- La2PtBiSb [P-6m2]: r2SCAN+D4 volume of the unit cell (5 atoms) 153.0 Å³, volume per atom 30.60 Å³
- W2Mo2S2Te5Se [Cm, No. 8]: HSE06+D3 volume of the unit cell (24 atoms) 553.2 Å³
- MgZn2O3 [Imm2, No. 44]: SevenNet-l3i5 (machine-learned potential) volume of the unit cell (Z = 2) 148.2 Å³
- FeAs [P63/mmc, No. 194]: DFT-PBE (remark: not the ground state) volume of the unit cell (4 atoms) 56.54 Å³
- CaBi2 [Cmcm, No. 63]: revTPSS volume of the unit cell 364.2 Å³, number of formula units Z 4
- Mo2Zn9Al3 [P-3m1, No. 164]: DFT-r2SCAN volume of the unit cell (14 atoms) 221.9 Å³
- Na2MnSnTe4 [P-4, No. 81]: DFT-r2SCAN (remark: doubtful: it relaxed to a cell whose proportions differ from the given one's by over 8%) volume of the unit cell (Z = 1) 294.3 Å³
- Li3Cr2VO6 [C2/m, No. 12]: r2SCAN+U volume of the unit cell (Z = 2) 211.9 Å³
- Cd3MgS4 [Cmmm, No. 65]: PET-OMat-S (machine-learned potential) volume of the unit cell 322.6 Å³, number of formula units Z 2
- Ta2TeSe2 [P21/m, No. 11]: DFT-r2SCAN volume of the unit cell 219.6 Å³, number of atoms in the cell 10, volume per atom 21.96 Å³
- TiIr4Cu [F-43m, No. 216]: r2SCAN-L volume of the unit cell 380.7 Å³, number of formula units Z 4, volume per atom 15.86 Å³
- Al2AsSb [R3m, No. 160]: MACE-MPA-0 (machine-learned potential) volume of the unit cell (hexagonal axes) 316.2 Å³, number of formula units Z 3
- Nb4Ti3Mo2 [P-3m1, No. 164]: DFT-r2SCAN volume of the unit cell 153.1 Å³, number of atoms in the cell 9
- beta-NaFeO2-type MgSnN2: DFT-PBEsol volume of the unit cell 223.0 Å³, number of formula units Z 4
- Pb3SnS4 [Pmm2, No. 25]: WC volume of the unit cell (8 atoms) 205.6 Å³
- NiAlCu2 [I-4m2, No. 119]: DFT-PBEsol volume of the unit cell (8 atoms) 92.49 Å³
- SnV2Br6 [P-31c]: r2SCAN+rVV10 volume of the unit cell 514.4 Å³, number of atoms in the cell 18, volume per atom 28.58 Å³
- InNiCu2Sn8 [I4/mmm, No. 139]: DFT-PBEsol volume of the unit cell (24 atoms) 557.2 Å³, volume per atom 23.22 Å³
- Sn8SiC [Imm2, No. 44]: PET-OMAD-S (machine-learned potential) volume of the unit cell (20 atoms) 572.9 Å³
- LiLuS2 [R-3m, No. 166]: DFT-PBE volume of the unit cell (hexagonal axes, Z = 3) 234.8 Å³
- Nb4O5 [P42/nmc, No. 137]: r2SCAN+rVV10 volume of the unit cell (Z = 2) 212.0 Å³, volume per atom 11.78 Å³
- Na2ZrSe3 [C2/m]: DFT-HSE06 volume of the unit cell (24 atoms) 576.0 Å³
- Li2Mg2HfO5 [C2/m, No. 12]: DFT-r2SCAN volume of the unit cell (Z = 2) 194.6 Å³, volume per atom 9.730 Å³
- HfIrAu [Cmcm, No. 63]: HISS volume of the unit cell 210.8 Å³, number of atoms in the cell 12